Calculated properties

[GFN1-xTB (tight binding)] NbSSe (R3m): cell volume (hexagonal axes) = 149.0 Å³, number of formula units Z = 3, volume per atom = 16.56 Å³
[optB88-vdW] thallium copper hafnium selenide TlCuHfSe3 (Cmcm, No. 63): unit cell volume (24 atoms) = 578.9 Å³
[rVV10] CH7F5N6O2S (P-1, No. 2): volume of the unit cell = 424.9 Å³, number of atoms in the cell = 44
[HSE06] Sc2Te3 (scandium sesquitelluride) (Fddd, No. 70): conventional cell volume (Z = 16) = 2410 Å³
[r2SCAN] intermetallic LiMg2Ag (P4/mmm, No. 123): unit cell volume = 75.44 Å³, number of atoms in the cell = 4
[r²SCAN+D3(BJ)] Sn2TeSe5S (Cm, No. 8): unit cell volume (18 atoms) = 476.1 Å³, volume per atom = 26.45 Å³
[r2SCAN] CaBa2TeO6 (Fm-3m, No. 225): unit cell volume (Z = 4) = 593.2 Å³, volume per atom = 14.83 Å³
[PBEsol] intermetallic TaMoCo (I4mm, No. 107): volume of the conventional unit cell (Z = 2) = 87.25 Å³
[r²SCAN+rVV10] C14H6CoKN2O8 (I4_1/a, No. 88): unit cell volume = 1320 Å³, number of atoms in the cell = 128, volume per atom = 10.31 Å³
[PET-OMat-S (machine-learned potential)] intermetallic Ni4AgCuIn2 (Pm, No. 6): unit cell volume = 112.9 Å³, number of atoms in the cell = 8
[AM05] intermetallic HfAu4Hg (C2/m, No. 12): volume of the conventional unit cell (12 atoms) = 217.9 Å³, volume per atom = 18.16 Å³
[r²SCAN+rVV10] Ge3S4F4 (P-4, No. 81): cell volume V (Z = 1) = 213.5 Å³
[r2SCAN] ZnRb2SeSO6 (R-3m, No. 166): cell volume V (hexagonal axes) = 1012 Å³, number of formula units Z = 6
[PBE] Ni2Lu Laves phase (Fd-3m, No. 227): unit cell volume (Z = 8) = 356.5 Å³
[r²SCAN+SOC] intermetallic ScTiRh (P-62m, No. 189): conventional cell volume (9 atoms) = 162.2 Å³
[PBE] InP (indium monophosphide) (P6_3/mmc, No. 194): volume of the conventional unit cell = 86.43 Å³, number of formula units Z = 2
[PBE+D3(BJ)] PbWN2Se2 (P4mm): unit cell volume = 118.1 Å³, number of formula units Z = 1, volume per atom = 19.69 Å³
[PBE] B2 MnNi (Pm-3m) (remark: not the ground state): volume of the unit cell = 24.29 Å³, number of atoms in the cell = 2
[PBEsol] silver manganese selenide AgMnSe2 (P-3m1, No. 164): unit-cell volume (4 atoms) = 76.58 Å³
[PBEsol] intermetallic Ca4Au3Bi (R-3m, No. 166): unit cell volume (hexagonal axes) = 588.3 Å³, number of formula units Z = 3
[PBE] lanthanum iron silicide LaFeSi (P4/nmm, No. 129): unit-cell volume (6 atoms) = 120.8 Å³, volume per atom = 20.14 Å³
[rev-vdW-DF2] NbWTaSi6 (Fmm2): unit-cell volume = 520.1 Å³, number of formula units Z = 4
[PBEsol] magnesium niobium oxide MgNb2O5 (Cmcm, No. 63): unit cell volume = 393.4 Å³, number of formula units Z = 4
[r2SCAN] Al18AsN17 (Fmm2): volume of the unit cell (Z = 8) = 3148 Å³